According to GGA-PBEsol, AlPtSi (P4/nmm, #129) has a conventional cell volume of 97.69 Å³, a number of formula units Z of 2 and a volume per atom of 16.28 Å³.

According to r2SCAN+D3(BJ), Ta$_3$Sb (Pm$\bar{3}$n, #223) has a conventional cell volume of 144.3 Å³ and a number of formula units Z of 2.

According to PET-MAD-S 1.6 (machine-learned potential), body-centered cubic elemental potassium has a conventional cell volume (2 atoms) of 150.8 Å³ and a volume per atom of 75.40 Å³.

At the r²SCAN level, Ba$_3$SbBO$_3$ (P6$_3$/mmc, #194) shows a conventional cell volume of 397.0 Å³ and a number of formula units Z of 2.

At the r2SCAN+U level, CaCrF6 (Fm-3m) shows a conventional cell volume (Z = 4) of 539.2 Å³.

At the EAM (force field) level, Cu$_2$AgAlNi$_{12}$ (P$\bar{1}$, #2) shows a conventional cell volume (Z = 1) of 187.9 Å³.

At the GGA-PBEsol level, Mo$_3$CrZrHf (R3m, #160) shows a conventional cell volume (hexagonal axes) of 303.9 Å³, a number of atoms in the cell of 18 and a volume per atom of 16.89 Å³.

According to WC, AlGaCu$_2$O$_4$ (P$\bar{3}$m1, #164) has a conventional cell volume of 83.60 Å³ and a number of formula units Z of 1.

According to r²SCAN, Pb3SeTe2 (P-3m1) has a conventional cell volume (6 atoms) of 198.0 Å³ and a volume per atom of 32.99 Å³.

According to MACE-MPA-0 (machine-learned potential), GaBiO4 (Cmmm) has a conventional cell volume of 149.2 Å³ and a number of atoms in the cell of 12.

At the PET-MAD-S 1.6 (machine-learned potential) level, AlGa$_3$As$_3$Sb (Cm, #8) shows a conventional cell volume of 389.1 Å³ and a number of formula units Z of 2.

According to r2SCAN+rVV10, PdMnF$_6$ (R$\bar{3}$, #148) has a conventional cell volume (hexagonal axes) of 282.5 Å³, a number of formula units Z of 3 and a volume per atom of 11.77 Å³.

At the PBE+D3(BJ) level, ordered GaTe0.25Se0.25S0.5 (P3m1, trigonal) shows a conventional cell volume (8 atoms) of 193.6 Å³.

At the GGA-PBEsol level, IrCo$_3$Rh$_4$Mn$_4$Si$_4$ (P$\bar{4}$3m, #215) shows a conventional cell volume (Z = 1) of 195.8 Å³.

At the r²SCAN level, In$_4$Cr (Im$\bar{3}$m, #229) shows a conventional cell volume of 236.5 Å³ and a number of atoms in the cell of 10.

At the MACE-MPA-0 (machine-learned potential) level, Pd$_5$CoGeSi$_2$ (Amm2, #38) shows a conventional cell volume (Z = 2) of 255.8 Å³.

According to r²SCAN, Li$_3$O (P4/nmm, #129) has a conventional cell volume of 888.8 Å³, a number of formula units Z of 20 and a volume per atom of 11.11 Å³.

At the r²SCAN level, Ni$_4$MgNd (F$\bar{4}$3m, #216) shows a conventional cell volume of 345.8 Å³, a number of atoms in the cell of 24 and a volume per atom of 14.41 Å³.

According to r2SCAN+U, ULuBa$_2$O$_6$ (Fm$\bar{3}$m, #225) has a conventional cell volume of 652.0 Å³, a number of formula units Z of 4 and a volume per atom of 16.30 Å³.

According to r²SCAN, In$_2$KCsO$_2$ (Cm, #8) has a conventional cell volume of 310.7 Å³ and a number of formula units Z of 2.

At the GGA-PBEsol level, GaIn (Pm$\bar{3}$m, #221) shows a conventional cell volume of 43.94 Å³, a number of formula units Z of 1 and a volume per atom of 21.97 Å³.

According to PET-OMAD-S (machine-learned potential), digold trioxide (Fdd2, #43) has a conventional cell volume of 520.3 Å³ and a number of atoms in the cell of 40.

According to GGA-PBE, Cu2ZrP2 (P-3m1) has a conventional cell volume (Z = 1) of 78.11 Å³ and a volume per atom of 15.62 Å³.

At the GGA-PBE level, MoSiC$_2$ (R3m, #160) shows a conventional cell volume (hexagonal axes, Z = 3) of 140.4 Å³.

At the PBE+D3(BJ) level, MoWSe$_4$ (C2/m, #12) shows a conventional cell volume of 475.1 Å³ and a number of formula units Z of 4.

According to GGA-PBEsol, Al$_2$GaP$_3$ (P3m1, #156) has a conventional cell volume of 122.1 Å³ and a number of atoms in the cell of 6.

At the mBEEF level, WRb$_2$ClI$_2$Br$_3$ (Fmm2, #42) shows a conventional cell volume of 1318 Å³ and a number of atoms in the cell of 36.

According to GGA-PBEsol, Hf$_{11}$Sc$_3$C$_{13}$ (R$\bar{3}$m, #166) has a conventional cell volume (hexagonal axes) of 2059 Å³ and a number of atoms in the cell of 162.

At the OFR2 level, SnGeS$_3$ (P2$_1$/c, #14) shows a conventional cell volume of 492.8 Å³, a number of formula units Z of 4 and a volume per atom of 24.64 Å³.

At the GGA-PBEsol level, CuAg$_3$La$_2$ (Pmm2, #25) shows a conventional cell volume (6 atoms) of 136.1 Å³.

At the r2SCAN+U level, RuTiCl$_6$ (Fdd2, #43) shows a conventional cell volume of 1411 Å³ and a number of formula units Z of 8.

According to GGA-PBEsol, Sr2Bi2O2Se3 (C2/m) has a conventional cell volume (18 atoms) of 431.1 Å³.